Calculated properties

DFT-r2SCAN run on MgNi2Ge (space group P63/mmc) finished: orbital-resolved DOS at EF for Ni 3d (eV⁻¹ per Ni atom) = 0.61, orbital-resolved DOS at EF for Ge 4s (eV⁻¹ per Ge atom) = 0.046, orbital-resolved DOS at EF for Ge 4p (eV⁻¹ per Ge atom) = 0.51
DFT-r2SCAN run on Sc3Pd2 (space group P4/mmm) finished: orbital-resolved DOS at EF for Sc 3d (eV⁻¹ per Sc atom) = 0.73, orbital-resolved DOS at EF for Pd 4d (eV⁻¹ per Pd atom) = 0.18
DFT-r2SCAN run on Mn4GaGeC2 (space group P-6m2) finished: orbital-resolved DOS at EF for Mn 3d (eV⁻¹ per Mn atom) = 0.41, orbital-resolved DOS at EF for Ga 4s (eV⁻¹ per Ga atom) = 0.014, orbital-resolved DOS at EF for Ga 4p (eV⁻¹ per Ga atom) = 0.15, orbital-resolved DOS at EF for Ge 4s (eV⁻¹ per Ge atom) = 0.018, orbital-resolved DOS at EF for Ge 4p (eV⁻¹ per Ge atom) = 0.12, orbital-resolved DOS at EF for C 2p (eV⁻¹ per C atom) = 0.046
DFT-r2SCAN run on Sr2Zn3Ga (space group Cm) finished: orbital-resolved DOS at EF for Sr 4d (eV⁻¹ per Sr atom) = 0.62, orbital-resolved DOS at EF for Zn 3d (eV⁻¹ per Zn atom) = 0.006, orbital-resolved DOS at EF for Ga 4s (eV⁻¹ per Ga atom) = 0.026, orbital-resolved DOS at EF for Ga 4p (eV⁻¹ per Ga atom) = 0.43